C14H11Cl3N4O2 in P-1 by r2SCAN+rVV10 => atomic volume 11 Å³/atom
Pt2PSb2Cl in P21 by DFT (r2SCAN) => atomic volume 21 Å³/atom
Pd4Cu in Fmmm by DFT (PBEsol) => atomic volume 14 Å³/atom
chalcopyrite cadmium tin arsenide in I-42d by N12 => atomic volume 28 Å³/atom
RaBiO3 in C2/m by DFT (r2SCAN) => atomic volume 17 Å³/atom
LiPrHf2N4 in Cmcm by DFT (r2SCAN) => atomic volume 12 Å³/atom
Cs3(NH3)4F3 in I-43d by DFT (r2SCAN) => atomic volume 12 Å³/atom
CuCoMn4S8 in F-43m by DFT (r2SCAN) => atomic volume 17 Å³/atom
Sr2MgTe3 in Pnma by r2SCAN+rVV10 => atomic volume 34 Å³/atom
Sr2MgAu4Ge3 in P-4m2 by DFT (r2SCAN) => atomic volume 22 Å³/atom
Ga5P4Sb in Cm by HSEsol => atomic volume 21 Å³/atom
Ti2TaSe6 in C2/m by r2SCAN+rVV10 => atomic volume 23 Å³/atom